Crystal & Symmetry & Method & Result \\
\hline
Ti$_3$MoAl$_8$ & No. 44 & r2SCAN meta-GGA & conventional cell volume 371.1 Å³; number of atoms in the cell 24 \\
YWSbO$_7$ & No. 2 & r2SCAN+rVV10 & cell volume V 481.2 Å³; number of atoms in the cell 40; volume per atom 12.03 Å³ \\
InGa$_2$AlSb$_3$As & No. 8 & SevenNet-l3i5 (machine-learned potential) & cell volume 476.6 Å³; number of formula units Z 2; volume per atom 29.79 Å³ \\
YHfSb & No. 129 & HSE06 hybrid DFT & unit cell volume 149.8 Å³; number of atoms in the cell 6 \\
NbW$_4$RuC$_6$ & No. 187 & revTPSS & unit cell volume 124.9 Å³; number of formula units Z 1; volume per atom 10.40 Å³ \\
vacancy-ordered double perovskite Cs$_2$ZrBr$_6$ & No. 225 & HSE06 hybrid DFT & unit cell volume 1385 Å³; number of formula units Z 4 \\
Sr$_{19}$In$_{13}$ & No. 83 & r2SCAN meta-GGA & cell volume V 1251 Å³; number of formula units Z 1 \\
TaNb$_2$N$_5$ & No. 36 & r2SCAN meta-GGA & unit cell volume (32 atoms) 410.2 Å³ \\
AgMgGaSe$_3$ & No. 8 & r2SCAN meta-GGA & unit cell volume 304.7 Å³; number of formula units Z 2 \\
Fe$_3$Co$_2$Ni & No. 65 & GGA-PBEsol & volume of the conventional unit cell 133.1 Å³; number of formula units Z 2; volume per atom 11.10 Å³ \\
ZnMnSnO4 & P4122 & r2SCAN meta-GGA & unit cell volume 336.0 Å³; number of formula units Z 4 \\
Na$_2$ZnSnSe$_4$ & No. 121 & DFT-LDA & volume of the unit cell (Z = 2) 357.6 Å³ \\
FePdB$_2$ & No. 38 & PET-OMat-S (machine-learned potential) & conventional cell volume 74.30 Å³; number of formula units Z 2; volume per atom 9.288 Å³ \\
Ca$_2$ZnS$_3$ & No. 164 & WC & cell volume V 120.0 Å³; number of formula units Z 1 \\
MgNb$_2$Se$_6$ & No. 136 & SevenNet-0 (machine-learned potential) & unit cell volume 450.3 Å³; number of atoms in the cell 18 \\
Sr$_2$Ca$_5$N$_{10}$ & No. 12 & r2SCAN meta-GGA & unit-cell volume 505.6 Å³; number of formula units Z 2 \\
Al$_3$O$_4$ & No. 74 & r2SCAN meta-GGA & volume of the unit cell 266.4 Å³; number of formula units Z 4; volume per atom 9.514 Å³ \\
MgCdGe$_2$P$_4$ & No. 82 & r2SCAN+SOC & unit-cell volume (16 atoms) 355.7 Å³ \\
YRu3Si2 & Cccm & r2SCAN+rVV10 & unit cell volume 377.0 Å³; number of formula units Z 4 \\
Sn$_2$Ge$_2$Se$_3$Te & No. 6 & rev-vdW-DF2 & volume of the unit cell 212.0 Å³; number of formula units Z 1 \\
NaTaWB$_6$ & No. 55 & r2SCAN meta-GGA & cell volume 348.1 Å³; number of formula units Z 4 \\
PbSnO$_2$ & No. 99 & r2SCAN meta-GGA & unit cell volume (4 atoms) 76.72 Å³; volume per atom 19.18 Å³ \\
rutile SnO$_2$ & - & HSE06 hybrid DFT & cell volume V (6 atoms) 72.12 Å³ \\
Ca2ZrTiO6 & I4/m & r2SCAN meta-GGA & unit cell volume 244.1 Å³; number of formula units Z 2 \\